{"formula": "B32 sodium thallide", "xc": "DFT (PBEsol)", "unit-cell volume [Å³]": 413.3, "number of atoms in the cell": 16}
{"formula": "Ga2Al2As3Sb", "sg": "Cmm2", "xc": "HSE06 hybrid DFT", "unit cell volume [Å³]": 390.9, "number of formula units Z": 2}